According to r²SCAN, NaMnSb (sodium manganese antimonide) (P4/nmm, tetragonal) has a calculated band gap of 0.8 eV.

According to HSE06, Ba$_4$PbO$_5$ (barium lead oxide) (I4, tetragonal) has a calculated least direct gap of 3.78 eV, a calculated band gap with spin-orbit coupling of 3.37 eV and a calculated least direct gap with spin-orbit coupling of 3.75 eV.

According to r²SCAN, C15 HfCr$_2$ has a rms displacement along one axis at 0 K (Hf) of 0.030 Å and a rms displacement along one axis at 0 K (Cr) of 0.041 Å.

At the HSE06 level, Pb$_2$MgSnTe$_4$ (lead magnesium tin telluride) (R3m, rhombohedral) (with the lattice vectors of Pb$_2$CdSnTe$_4$) shows a calculated smallest direct gap of 0.875 eV.

According to r2SCAN with HSE06 band edges, O vacancy in Zn4O(AsO4)2 (P21/c) (site 4e at 0.49 0.17 0.01, in the growth that favours it most) (remark: further charges may be stable) has a formation energy with Fermi level in mid gap of 0.73 eV.

At the r2SCAN+SOC level, n-type carriers in cesium bismuth bromide perovskite shows a highest power factor over relaxation time (300 K) of 3.5 ×10¹⁰ W/(m K² s), a highest power factor over relaxation time (600 K) of 9.1 ×10¹⁰ W/(m K² s) and a highest power factor over relaxation time (900 K) of 13 ×10¹⁰ W/(m K² s).

According to LDA, Ba$_2$SbCl (R$\bar{3}$m, rhombohedral) has a formation energy of -1.7 eV per atom.

At the r²SCAN level, InGaPAs (P2221) shows a formation energy of -0.4 eV per atom.